First-principles data

K2NbOF5 [I4] / hybrid DFT (HSE06) / calculated direct band gap 6.64 eV / calculated band-gap energy (incl. SOC) 6.62 eV
V2O3F [Amm2] / r²SCAN+U / calculated direct band gap 0.75 eV
Cd2Ba5Sb4O2 [C2/m] / hybrid DFT (HSE06) / calculated direct band gap 0.47 eV / calculated band-gap energy (incl. SOC) 0.36 eV / calculated minimum direct band gap with spin-orbit coupling 0.43 eV
AlGeO3 [P-31m] / hybrid DFT (HSE06) / calculated direct band gap 5.04 eV